Within HSE, F$_{6}$InTl (Pmn2$_{1}$) is found to have an n-type DOS effective mass m$_{d}$* at the HSE06 level of 0.39 m_0, an electron complexity factor (HSE06) of 1, a minimum eigenvalue of the electron effective mass tensor at the HSE06 level of 0.39 m_0, a HSE06 electron effective mass along the heaviest direction of 0.40 m_0, a smallest HSE06-calculated vertical energy difference between the electron band and the next band near the CB edge of 2.65 eV and an assured HSE06 conduction-band complexity factor of 1.